First-principles data

CsAcS2 (R-3m)
functional: r²SCAN+rVV10
volume of the unit cell (hexagonal axes): 415.2 Å³
number of atoms in the cell: 12
volume per atom: 34.60 Å³

ZrTiAg (P4/nmm)
functional: r²SCAN+D3(BJ)-ATM
volume of the conventional unit cell (Z = 2): 113.4 Å³
volume per atom: 18.90 Å³

elemental tin (Fm-3m)
functional: PET-OMat-S (machine-learned potential)
unit cell volume: 112.0 Å³
number of atoms in the cell: 4

SbGa3Se4Te2 (Cm)
functional: DFT (r2SCAN)
cell volume V: 600.2 Å³
number of atoms in the cell: 20